crystal  space group  case  method  result
Ag5S3  C2  -  r2SCAN+rVV10  density 6.65 g/cm³; states at Fermi level 0.08 per eV per atom
β-Ga2O3  C2/m  In on Ga's site next to interstitial Li  PBE0  binding energy (positive if they attract) (In_Ga(0) + Li_i(+1) → In_Ga–Li_i(+1)) 0.10 eV
CaMg2As2(10-11)/Zn2SnO4(001) [spinel (100)] heterointerface  -  -  r2SCAN+rVV10 with HSE06 band edges  valence offset (film less substrate) 2.40 eV; conduction offset (film less substrate) 1.43 eV
La3CeO6  R-3  -  DFT-HSE06  computed band gap 2.30 eV